DFT results

compound & symmetry & functional & remark & result \\
\hline
monoclinic Ru$_2$As$_3$P & No. 6 & r2SCAN+SOC & The undoped crystal's own electrons and holes change the coefficient by 10 μV/K or more up to 10¹⁸ per cm³ at 600 K and up to 10²⁰ at 900 K, and the second set's often at heavier doping and lower temperature too. Those values hang on the gap, and on giving electrons and holes the same relaxation time. r2SCAN usually makes a gap too narrow. HSE06 gives these bands a gap of 0.84 eV & S$_{undoped}$(300 K) 329 uV/K; S$_{undoped}$(600 K) 115 uV/K; S$_{undoped}$(900 K) 33 uV/K \\
Ga2SbP & I-42d & HSE06+SOC & - & intrinsic Seebeck coefficient along the a axis at 900 K -426 uV/K; Seebeck coefficient along c at zero doping and T = 900 K -234 uV/K \\
tetragonal AgCu$_2$SbS$_4$ & No. 121 & r2SCAN+SOC & The undoped crystal's own electrons and holes change the coefficient by 10 μV/K or more up to 10¹⁹ per cm³ at 300 K, up to 10²⁰ at 600 K and up to 10²⁰ at 900 K, and the second set's often at heavier doping and lower temperature too. Those values, of which some even have their sign reversed, hang on the gap, and on giving electrons and holes the same relaxation time. r2SCAN usually makes a gap too narrow. HSE06 gives these bands a gap of 0.72 eV & S$_{undoped}$(300 K) -55 uV/K; S$_{undoped}$(600 K) -40 uV/K; S$_{undoped}$(900 K) -6 uV/K \\
monoclinic Ba$_3$Cd$_2$Sb$_4$ & No. 12 & r2SCAN+SOC & The undoped crystal's own electrons and holes change the coefficient by 10 μV/K or more up to 10²⁰ per cm³ at 300 K, up to 10²⁰ at 600 K and up to 10²¹ at 900 K, and the second set's often at heavier doping and lower temperature too. Those values, of which some even have their sign reversed, hang on the overlap, and on giving electrons and holes the same relaxation time. r2SCAN can close a real gap. HSE06 gives these bands no gap & intrinsic Seebeck coefficient along the direction of highest electrical conductivity at room temperature -14 uV/K; intrinsic Seebeck coefficient along the direction of highest electrical conductivity at 600 K -42 uV/K; intrinsic Seebeck coefficient along the direction of highest electrical conductivity at 900 K -62 uV/K; thermopower S at room temperature (undoped, direction of second-highest electrical conductivity) -7 uV/K; thermopower S at 600 K (undoped, direction of second-highest electrical conductivity) 22 uV/K; thermopower S at 900 K (undoped, direction of second-highest electrical conductivity) 36 uV/K \\
monoclinic AgHg$_2$InSe$_4$ & No. 8 & r2SCAN+SOC & The undoped crystal's own electrons and holes change the coefficient by 10 μV/K or more up to 10¹⁹ per cm³ at 300 K, up to 10²⁰ at 600 K and up to 10²⁰ at 900 K, and the second set's often at heavier doping and lower temperature too. Those values, of which some even have their sign reversed, hang on the gap, and on giving electrons and holes the same relaxation time. r2SCAN usually makes a gap too narrow. HSE06 gives these bands a gap of 0.23 eV & Seebeck coefficient α without doping (third most conductive axis, T = 300 K) -81 uV/K; Seebeck coefficient α without doping (third most conductive axis, T = 600 K) -95 uV/K; Seebeck coefficient α without doping (third most conductive axis, T = 900 K) -102 uV/K \\
orthorhombic Ba$_2$ZnSb$_2$ & No. 72 & r2SCAN+SOC & The undoped crystal's own electrons and holes change the coefficient by 10 μV/K or more up to 10¹⁹ per cm³ at 600 K and up to 10¹⁹ at 900 K, and the second set's often at heavier doping and lower temperature too. Those values hang on the gap, and on giving electrons and holes the same relaxation time. r2SCAN usually makes a gap too narrow. HSE06 gives these bands a gap of 0.58 eV & intrinsic Seebeck coefficient along the a axis at room temperature 425 uV/K; intrinsic Seebeck coefficient along the a axis at 600 K 217 uV/K; intrinsic Seebeck coefficient along the a axis at 900 K 130 uV/K; intrinsic S$_{bb}$(300 K) 54 uV/K; intrinsic S$_{bb}$(600 K) -62 uV/K; intrinsic S$_{bb}$(900 K) -102 uV/K \\
beta-plumbic oxide & - & r2SCAN+SOC & The undoped crystal's own electrons and holes change the coefficient by 10 μV/K or more up to 10²⁰ per cm³ at 300 K, up to 10²¹ at 600 K and up to 10²¹ at 900 K, and the second set's often at heavier doping and lower temperature too. Those values, of which some even have their sign reversed, hang on the overlap, and on giving electrons and holes the same relaxation time. r2SCAN can close a real gap. HSE06 gives these bands a gap of 0.07 eV & intrinsic Seebeck coefficient along the a axis at room temperature -26 uV/K; intrinsic Seebeck coefficient along the a axis at 600 K -14 uV/K; intrinsic Seebeck coefficient along the a axis at 900 K -10 uV/K; Seebeck coefficient along c at zero doping and T = 300 K -23 uV/K; Seebeck coefficient along c at zero doping and T = 600 K -35 uV/K; Seebeck coefficient along c at zero doping and T = 900 K -36 uV/K \\
cubic SiAs$_4$Se$_8$ & No. 216 & HSE06+SOC & - & S$_{undoped}$(600 K) -347 uV/K; S$_{undoped}$(900 K) -237 uV/K \\
tetragonal AgHg$_2$AlTe$_4$ & No. 121 & r2SCAN+SOC & The undoped crystal's own electrons and holes change the coefficient by 10 μV/K or more up to 10¹⁸ per cm³ at 600 K and up to 10¹⁹ at 900 K, and the second set's often at heavier doping and lower temperature too. Those values, of which some even have their sign reversed, hang on the gap, and on giving electrons and holes the same relaxation time. r2SCAN usually makes a gap too narrow. HSE06 gives these bands a gap of 0.74 eV & S$_{undoped}$(300 K) -474 uV/K; S$_{undoped}$(600 K) -228 uV/K; S$_{undoped}$(900 K) -161 uV/K \\
NH4AgMoS4 & I-4 & r2SCAN+SOC & The undoped crystal's own electrons and holes change the coefficient by 10 μV/K or more up to 10¹⁸ per cm³ at 900 K, and the second set's often at heavier doping and lower temperature too. Those values hang on the gap, and on giving electrons and holes the same relaxation time. r2SCAN usually makes a gap too narrow. HSE06 gives these bands a gap of 2.02 eV & S$_{undoped}$(900 K) 144 uV/K \\
orthorhombic Rb$_3$Au$_7$ & No. 65 & r2SCAN+SOC & The undoped crystal's own electrons and holes change the coefficient by 10 μV/K or more up to 10²¹ per cm³ at 300 K, up to 10²¹ at 600 K and up to 10²¹ at 900 K, and the second set's often at heavier doping and lower temperature too. Those values, of which some even have their sign reversed, hang on the overlap, and on giving electrons and holes the same relaxation time. r2SCAN can close a real gap. HSE06 gives these bands no gap & Seebeck coefficient along c at zero doping and T = 300 K -4 uV/K; Seebeck coefficient along c at zero doping and T = 600 K -7 uV/K; Seebeck coefficient along c at zero doping and T = 900 K -7 uV/K \\
trigonal AlSiP & No. 156 & HSE06+SOC & - & S$_{undoped}$(900 K) -262 uV/K \\
tetragonal Ca$_2$Mg$_2$GeSi & No. 99 & HSE06+SOC & - & intrinsic Seebeck coefficient along the a axis at room temperature 208 uV/K; intrinsic Seebeck coefficient along the a axis at 600 K 159 uV/K; intrinsic Seebeck coefficient along the a axis at 900 K 126 uV/K; Seebeck coefficient along c at zero doping and T = 300 K -959 uV/K; Seebeck coefficient along c at zero doping and T = 600 K -593 uV/K; Seebeck coefficient along c at zero doping and T = 900 K -468 uV/K \\
trigonal Sr$_3$Al$_2$MoO$_9$ & No. 164 & r2SCAN+SOC & - & intrinsic Seebeck coefficient along the a axis at 900 K 69 uV/K; Seebeck coefficient along c at zero doping and T = 900 K -232 uV/K \\
rhombohedral Li$_2$BaMg$_2$Si$_2$ & No. 166 & r2SCAN+SOC & The undoped crystal's own electrons and holes change the coefficient by 10 μV/K or more up to 10²⁰ per cm³ at 300 K, up to 10²⁰ at 600 K and up to 10²⁰ at 900 K, and the second set's often at heavier doping and lower temperature too. Those values, of which some even have their sign reversed, hang on the overlap, and on giving electrons and holes the same relaxation time. r2SCAN can close a real gap. HSE06 gives these bands no gap & S$_{undoped}$(300 K) -19 uV/K; S$_{undoped}$(600 K) -26 uV/K; S$_{undoped}$(900 K) -29 uV/K \\
SrCu2O4 & I41/a & r2SCAN+SOC & The undoped crystal's own electrons and holes change the coefficient by 10 μV/K or more up to 10¹⁸ per cm³ at 600 K and up to 10¹⁹ at 900 K, and the second set's often at heavier doping and lower temperature too. Those values, of which some even have their sign reversed, hang on the gap, and on giving electrons and holes the same relaxation time. r2SCAN usually makes a gap too narrow. HSE06 gives these bands a gap of 2.30 eV; The holes are so heavy that they may hop rather than move in bands, which the calculation assumes & S$_{undoped}$(600 K) -266 uV/K; S$_{undoped}$(900 K) -141 uV/K \\
orthorhombic CaSnSeS & No. 25 & r2SCAN+SOC & The undoped crystal's own electrons and holes change the coefficient by 10 μV/K or more up to 10¹⁸ per cm³ at 300 K, up to 10¹⁹ at 600 K and up to 10¹⁹ at 900 K, and the second set's often at heavier doping and lower temperature too. Those values hang on the gap, and on giving electrons and holes the same relaxation time. r2SCAN usually makes a gap too narrow. HSE06 gives these bands a gap of 0.13 eV & Seebeck coefficient along c at zero doping and T = 300 K -63 uV/K; Seebeck coefficient along c at zero doping and T = 600 K -34 uV/K; Seebeck coefficient along c at zero doping and T = 900 K -37 uV/K \\
NaCl-type lanthanum monoarsenide & - & HSE06+SOC & - & S$_{undoped}$(300 K) -34 uV/K; S$_{undoped}$(600 K) -45 uV/K; S$_{undoped}$(900 K) -45 uV/K \\
CuInZrSe2S & Cmcm & r2SCAN+SOC & The undoped crystal's own electrons and holes change the coefficient by 10 μV/K or more up to 10¹⁸ per cm³ at 600 K and up to 10¹⁹ at 900 K, and the second set's often at heavier doping and lower temperature too. Those values hang on the gap, and on giving electrons and holes the same relaxation time. r2SCAN usually makes a gap too narrow. HSE06 gives these bands a gap of 0.79 eV & S$_{undoped}$(300 K) 218 uV/K; S$_{undoped}$(600 K) 54 uV/K \\
tetragonal BaMg$_4$Ge$_3$ & No. 123 & HSE06+SOC & - & S$_{undoped}$(300 K) 36 uV/K; S$_{undoped}$(600 K) 37 uV/K; S$_{undoped}$(900 K) 31 uV/K \\
TaS4 & C2/c & r2SCAN+SOC & The undoped crystal's own electrons and holes change the coefficient by 10 μV/K or more up to 10¹⁸ per cm³ at 600 K and up to 10¹⁹ at 900 K, and the second set's often at heavier doping and lower temperature too. Those values hang on the gap, and on giving electrons and holes the same relaxation time. r2SCAN usually makes a gap too narrow. HSE06 gives these bands a gap of 1.29 eV & intrinsic Seebeck coefficient along the direction of highest electrical conductivity at 600 K 641 uV/K; intrinsic Seebeck coefficient along the direction of highest electrical conductivity at 900 K 498 uV/K; thermopower S at 600 K (undoped, direction of second-highest electrical conductivity) -697 uV/K; thermopower S at 900 K (undoped, direction of second-highest electrical conductivity) -533 uV/K; Seebeck coefficient α without doping (third most conductive axis, T = 600 K) 179 uV/K; Seebeck coefficient α without doping (third most conductive axis, T = 900 K) 84 uV/K \\
orthorhombic Bi$_3$ScO$_7$ & No. 20 & r2SCAN+SOC & The undoped crystal's own electrons and holes change the coefficient by 10 μV/K or more up to 10²⁰ per cm³ at 300 K, up to 10²¹ at 600 K and up to 10²¹ at 900 K, and the second set's often at heavier doping and lower temperature too. Those values, of which some even have their sign reversed, hang on the overlap, and on giving electrons and holes the same relaxation time. r2SCAN can close a real gap. HSE06 gives these bands a gap of 0.12 eV & intrinsic Seebeck coefficient along the a axis at room temperature -109 uV/K; intrinsic Seebeck coefficient along the a axis at 600 K -86 uV/K; intrinsic Seebeck coefficient along the a axis at 900 K -62 uV/K; intrinsic S$_{bb}$(300 K) 6 uV/K; intrinsic S$_{bb}$(600 K) 34 uV/K; intrinsic S$_{bb}$(900 K) 30 uV/K \\
monoclinic Cu$_2$CdGeTe$_2$S$_2$ & No. 5 & HSE06+SOC & - & S$_{undoped}$(600 K) -470 uV/K; S$_{undoped}$(900 K) -313 uV/K \\
monoclinic AgAuO$_2$ & No. 14 & r2SCAN+SOC & The undoped crystal's own electrons and holes change the coefficient by 10 μV/K or more up to 10¹⁹ per cm³ at 900 K, and the second set's often at heavier doping and lower temperature too. Those values, of which some even have their sign reversed, hang on the gap, and on giving electrons and holes the same relaxation time. r2SCAN usually makes a gap too narrow. HSE06 gives these bands a gap of 1.85 eV & S$_{undoped}$(600 K) -237 uV/K; S$_{undoped}$(900 K) -192 uV/K \\